Simulation summary

1. Os2SiS3 in No. 2: r2SCAN+rVV10 unit cell volume 187.8 Å³, number of atoms in the cell 12
2. Cu2Ni8Te9 in No. 75: r²SCAN unit cell volume 429.2 Å³, number of formula units Z 1
3. In2Al2NAs3 in Pmm2: GGA-PBEsol unit cell volume (Z = 1) 172.3 Å³, volume per atom 21.53 Å³
4. Heusler Co2MnGa in Fm-3m: r²SCAN unit cell volume 183.0 Å³, number of formula units Z 4
5. Hf2Zr2NbN5 in No. 166: HSE volume of the unit cell (hexagonal axes) 344.6 Å³, number of formula units Z 3
6. nickel(IV) oxide (NiO2) in No. 186: r2SCAN+D3(BJ) cell volume V (Z = 2) 58.53 Å³
7. Ga5PAs4 in I-4m2: r2SCAN+D3(BJ) cell volume V (20 atoms) 438.3 Å³, volume per atom 21.92 Å³
8. Sr2Ni4Mg3Zn3 in No. 65: r²SCAN cell volume (24 atoms) 435.6 Å³, volume per atom 18.15 Å³